| compound | space group | method | S_vib(50 K) [J/(mol K)] | S_vib(100 K) [J/(mol K)] | S_vib(200 K) [J/(mol K)] | S_vib(298 K) [J/(mol K)] | S_vib(600 K) [J/(mol K)] | S_vib(1000 K) [J/(mol K)] |
|---|---|---|---|---|---|---|---|---|
| VAlSr2O5 | Ima2 | r²SCAN+U | 9.9 | 42.3 | 116.1 | 179.1 | 314.1 | 423.0 |